Simulation summary

rock-salt CsCl (Fm-3m); PBEsol; cell volume V: 328.5 Å³; number of atoms in the cell: 8
RhSn$_2$ (I4/mcm); MS2; cell volume V: 237.6 Å³; number of formula units Z: 4